Ti$_7$Co intermetallic [Pm$\bar{3}$] / EAM (force field) / bulk modulus K: 101 GPa
TiFe intermetallic [Pm$\bar{3}$m] / DFT (r2SCAN) / bulk modulus K: 207 GPa
Y$_2$CoIr$_3$ intermetallic [R$\bar{3}$m] / DFT (r2SCAN) / bulk modulus K: 182 GPa
B$_7$P$_4$Sb$_3$ [R3m] / DFT (PBEsol) / bulk modulus K: 133 GPa